formula & system & theory & C$_{p}$(300 K) [J/(mol K)] & absolute entropy at 298.15 K [J/(mol K)] & observed \\
\hline
zinc-blende ZnTe & under 1.5 GPa & PBEsol & 48.12 & 80.90 & ZnTe (F-43m) at ambient pressure: heat capacity 11.9 cal/(mol K); ZnTe (zincblende, F-43m) at ambient pressure: standard entropy 77.8 J/(mol K) (298 K) \\